Li<sub>3</sub>AlMo<sub>2</sub>O<sub>14</sub>As<sub>2</sub> [P-1, #2], holes
functional: r²SCAN with spin–orbit coupling
largest ratio of power factor to scattering time at 300 K: 9.8 ×10¹⁰ W/(m K² s)
largest ratio of power factor to scattering time at 900 K: 20 ×10¹⁰ W/(m K² s)

InAlTe2 [I4/mcm], holes
functional: r²SCAN with spin–orbit coupling
remark: The undoped crystal's own electrons and holes change the coefficient by 10 μV/K or more up to 10¹⁹ per cm³ at 300 K, up to 10¹⁹ at 600 K and up to 10²⁰ at 900 K, and the second set's often at heavier doping and lower temperature too. Those values hang on the gap, and on giving electrons and holes the same relaxation time. r2SCAN usually makes a gap too narrow. HSE06 gives these bands a gap of 0.18 eV
largest ratio of power factor to scattering time at 300 K: 6.9 ×10¹⁰ W/(m K² s)
largest ratio of power factor to scattering time at 600 K: 14 ×10¹⁰ W/(m K² s)
largest ratio of power factor to scattering time at 900 K: 20 ×10¹⁰ W/(m K² s)

Ge<sub>2</sub>TeS<sub>2</sub> [Cc, #9], electron transport
functional: HSE06 with spin–orbit coupling
largest ratio of power factor to scattering time at 300 K: 12 ×10¹⁰ W/(m K² s)
largest ratio of power factor to scattering time at 600 K: 28 ×10¹⁰ W/(m K² s)
largest ratio of power factor to scattering time at 900 K: 38 ×10¹⁰ W/(m K² s)

C<sub>12</sub>H<sub>8</sub>FeN<sub>10</sub> [C2/m, #12], electron transport
functional: HSE06 with spin–orbit coupling
remark: The electrons are so heavy that they may hop rather than move in bands, which the calculation assumes
largest ratio of power factor to scattering time at 300 K: 6.7 ×10¹⁰ W/(m K² s)
largest ratio of power factor to scattering time at 600 K: 6.9 ×10¹⁰ W/(m K² s)
largest ratio of power factor to scattering time at 900 K: 6.4 ×10¹⁰ W/(m K² s)

TiHf<sub>2</sub>O<sub>6</sub> [P4<sub>2</sub>/mnm, #136], holes
functional: r²SCAN with spin–orbit coupling
largest ratio of power factor to scattering time at 300 K: 6.0 ×10¹⁰ W/(m K² s)
largest ratio of power factor to scattering time at 600 K: 16 ×10¹⁰ W/(m K² s)
largest ratio of power factor to scattering time at 900 K: 28 ×10¹⁰ W/(m K² s)

AlInSr<sub>2</sub>S<sub>5</sub> [Cmc2<sub>1</sub>, #36], electron transport
functional: HSE06 with spin–orbit coupling
largest ratio of power factor to scattering time at 300 K: 8.0 ×10¹⁰ W/(m K² s)
largest ratio of power factor to scattering time at 900 K: 35 ×10¹⁰ W/(m K² s)

Ge<sub>2</sub>SiO<sub>6</sub> [C2/c, #15], electron transport
functional: HSE06 with spin–orbit coupling
largest ratio of power factor to scattering time at 300 K: 2.9 ×10¹⁰ W/(m K² s)
largest ratio of power factor to scattering time at 600 K: 8.1 ×10¹⁰ W/(m K² s)
largest ratio of power factor to scattering time at 900 K: 14 ×10¹⁰ W/(m K² s)

Pd<sub>2</sub>BaS<sub>4</sub> [P2<sub>1</sub>/m, #11], electron transport
functional: HSE06 with spin–orbit coupling
largest ratio of power factor to scattering time at 300 K: 4.4 ×10¹⁰ W/(m K² s)
largest ratio of power factor to scattering time at 600 K: 12 ×10¹⁰ W/(m K² s)
largest ratio of power factor to scattering time at 900 K: 19 ×10¹⁰ W/(m K² s)